Computed values

## DyCu2In (Fm-3m)
r2SCAN results
conventional cell volume: 283.8 Å³
number of formula units Z: 4

## BiTe2O5Cl (P4/mmm)
r2SCAN+rVV10 results
conventional cell volume: 130.1 Å³
number of atoms in the cell: 9

## FrNbF6 (R-3)
PET-MAD-S 1.6 (machine-learned potential) results
conventional cell volume (hexagonal axes, Z = 3): 459.5 Å³

## YNiGe3 (Cmmm)
r2SCAN+rVV10 results
conventional cell volume: 353.6 Å³
number of atoms in the cell: 20

## Zn2SnSiAs2P2 (P1)
MACE-MPA-0 (machine-learned potential) results
conventional cell volume (8 atoms): 182.0 Å³

## Nb2WVO8 (Cmm2)
r2SCAN results
conventional cell volume: 270.2 Å³
number of atoms in the cell: 24

## PdAg3 (Cmmm)
PET-MAD-S 1.6 (machine-learned potential) results
conventional cell volume (8 atoms): 133.7 Å³

## La6AuIn2 (P-62m)
r2SCAN+SOC results
conventional cell volume: 291.0 Å³
number of formula units Z: 1

## TiVCr (Amm2)
r2SCAN results
conventional cell volume: 337.7 Å³
number of formula units Z: 8

## Cs2AuSb (Cmcm)
rMS-RPBEl results
conventional cell volume: 749.1 Å³
number of formula units Z: 4
volume per atom: 46.82 Å³

## zinc blende mercury selenide (F-43m)
Stillinger-Weber (force field) results
conventional cell volume: 225.2 Å³
number of formula units Z: 4

## ZrGa3 (I4/mmm)
PBE results
conventional cell volume: 140.7 Å³
number of atoms in the cell: 8
volume per atom: 17.59 Å³

## LuO2 (P-1)
PET-OMAD-S (machine-learned potential) results
conventional cell volume (Z = 3): 113.2 Å³

## Y8Co3IrPd2 (Pm)
HSE06 results
conventional cell volume: 307.1 Å³
number of atoms in the cell: 14

## ScTiCu4SiAl (P4/mmm)
r2SCAN results
conventional cell volume (Z = 1): 108.7 Å³

## Al3GaSb4 (P-43m)
PET-OMat-S (machine-learned potential) results
conventional cell volume: 241.6 Å³
number of formula units Z: 1

## YNiSi2 (Cmcm)
r2SCAN results
conventional cell volume: 258.1 Å³
number of formula units Z: 4

## rhombohedral BiAlO3 (R3c)
r2SCAN results
conventional cell volume (hexagonal axes, 30 atoms): 332.7 Å³
volume per atom: 11.09 Å³

## yttrium hexaboride (Pm-3m)
PBE results
conventional cell volume (Z = 1): 68.82 Å³

## berlinite (aluminum phosphate)
r2SCAN results
conventional cell volume: 232.0 Å³
number of formula units Z: 3
volume per atom: 12.89 Å³

## MgZnO2 (P3m1)
PBE results
conventional cell volume: 49.21 Å³
number of formula units Z: 1

## MgPt2Cu (P4/mmm)
r2SCAN results
conventional cell volume: 57.40 Å³
number of formula units Z: 1
volume per atom: 14.35 Å³

## RhSn2 (Cmce)
PBEsol results
conventional cell volume: 484.6 Å³
number of formula units Z: 8

## Ga2Si2O7 (C2/m)
r2SCAN results
conventional cell volume: 228.6 Å³
number of atoms in the cell: 22

## Li2BeSi (F-43m)
SCAN results
conventional cell volume: 189.5 Å³
number of atoms in the cell: 16
volume per atom: 11.84 Å³

## InAuS (R-3m)
PBEsol results
conventional cell volume (hexagonal axes, Z = 12): 854.7 Å³

## LiYS2 (P-3m1)
PET-OMAD-S (machine-learned potential) results
conventional cell volume (4 atoms): 79.85 Å³

## farringtonite magnesium phosphate (P2_1/c)
LAK results
conventional cell volume: 315.1 Å³
number of formula units Z: 2

## Al4Co4Ni4Cu3Ag (Immm)
PBEsol results
conventional cell volume (Z = 2): 367.6 Å³
volume per atom: 11.49 Å³

## CaEuMg4Cu4 (P-1)
HSE06 results
conventional cell volume (Z = 1): 224.7 Å³

## InSb2Se4Br (C2/m)
r2SCAN+rVV10 results
conventional cell volume: 886.7 Å³
number of formula units Z: 4

## Rb2Mn6Se7 (C2/m)
PBE results
conventional cell volume (30 atoms): 905.7 Å³
volume per atom: 30.19 Å³